DFT results

[r2SCAN meta-GGA] hexagonal La-Ag-Ga compound LaAgGa [P-6m2]: resistivity × MFP, worst axis = 29.3 ×10⁻¹⁶ Ω m²
[PET-OMat-S (machine-learned potential)] Mo2NbRu2Cu [P4mm]: elastic stiffness coefficient c44 = 117.0 GPa, Poisson's ratio (Hill) = 0.335, longitudinal acoustic velocity (polycrystalline average) = 5.545 km/s, transverse sound velocity v_t of the polycrystalline aggregate = 2.765 km/s, elastic Debye temperature θ_D = 375.0 K
[r2SCAN meta-GGA] Hf3SiC2 [P63/mmc]: calculated density = 11.21 g/cm3, E_hull (compound itself excluded from the hull) = 58 meV per atom, energy of cohesion = 7.49 eV atom⁻¹, Fermi-level density of states = 0.27 per eV per atom
[r2SCAN with HSE06 band edges] tetragonal barium copper oxide (BaCu2O2) [I4_1/amd], point defect Fe_{Cu}, growth conditions giving the lowest defect formation energy: energy of formation for net charge 0 with the electron chemical potential at the VBM = 2.41 eV, energy of formation for net charge -1 with the electron chemical potential at the VBM = 5.53 eV
[r2SCAN meta-GGA] rocksaline MgMoN2: bulk modulus B = 264 GPa
[r2SCAN+U] monoclinic KNpO2(NO3)3 [C2/c]: E_hull = 0.0 meV per atom, calculated density = 3.59 g/cm3
[HSE06 with spin–orbit coupling] stannite-type Cu2ZnSiTe4, electrons: maximum power factor divided by relaxation time at 300 K = 4.5 ×10¹⁰ W/(m K² s), maximum power factor divided by relaxation time at 600 K = 16 ×10¹⁰ W/(m K² s), maximum power factor divided by relaxation time at 900 K = 29 ×10¹⁰ W/(m K² s)
[r2SCAN meta-GGA] Y2Mg3Zn3 [R3m]: plasma energy = 4.61 eV, v_F,rms = 6.95 ×10⁵ m/s, resistivity–mean free path product (ρλ) = 16.5 ×10⁻¹⁶ Ω m², lowest plasma frequency ω_p = 4.51 eV, highest plasma frequency ω_p in any direction = 4.66 eV, resistivity × MFP along the best axis = 16.3 ×10⁻¹⁶ Ω m²
[r2SCAN with HSE06's shift] non-crystalline C17N11O8Si64 (2.235 g/cc) (remark: a learned potential made the glass; this method failed a lab check: refractive index): index of refraction at 633 nm = 3.105
[r2SCAN meta-GGA] cubic cesium sodium mercury fluoride (Cs4NaHg3F12) [Im-3m]: V_zz at the Cs nucleus = -1.52 ×10²¹ V/m², EFG asymmetry parameter η at the Cs site = 0.00, Cs quadrupolar coupling magnitude = 0.126 MHz, frequency of the uppermost Cs NQR line = 0.027 MHz, V_zz at the Na nucleus = 0.00 ×10²¹ V/m²
[HSE06 with spin–orbit coupling] CuCo4GaS8 [F-43m], electrons: thermoelectric power at 900 K and a carrier density of 1e+18 cm⁻³ = -784 uV/K, thermoelectric power at 900 K and a carrier density of 1e+19 cm⁻³ = -586 uV/K, thermoelectric power at 900 K and a carrier density of 1e+20 cm⁻³ = -389 uV/K, thermoelectric power at 900 K and a carrier density of 1e+21 cm⁻³ = -197 uV/K
[r2SCAN meta-GGA] tetragonal Sc-Mn-Ga compound Sc2MnGa8 [P4/mmm]: logarithmic volume derivative of the magnetic moment = 1.38, bulk modulus B = 81.8 GPa
[r2SCAN meta-GGA] rhombohedral ordered Mg0.25Zn0.75O [R3m]: calculated density = 4.99 g/cm3, E_hull (compound itself excluded from the hull) = 40 meV per atom, energy of cohesion = 4.10 eV atom⁻¹
[HSE06 hybrid DFT] monoclinic hafnium oxide [P2_1/c], Mg_{Hf}-Cu_{i} pair: net magnetic moment of the defect with charge +2 = 1 μ_B, net magnetic moment of the defect with charge +1 = 0 μ_B, net magnetic moment of the defect with charge 0 = 1 μ_B, net magnetic moment of the defect with charge -1 = 0 μ_B, net magnetic moment of the defect with charge -3 = 0 μ_B
[r2SCAN+rVV10] triclinic C12H12CdN12 [P-1]: stiffness coefficient c44 = 3.9 GPa, stiffness coefficient c55 = 16.4 GPa, stiffness coefficient c66 = 13.1 GPa, stiffness coefficient c14 = 2.0 GPa, stiffness coefficient c15 = -13.7 GPa, stiffness coefficient c16 = -15.8 GPa
[HSE06 hybrid DFT] non-crystalline O0.6Zn0.2Sn0.2, point defect Ti_{Sn}, average over sites (remark: this method failed its lab check; a learned potential made the glass): (+/0) donor level above the valence band = 0.56 eV, (+/0) donor level below the conduction band = 1.95 eV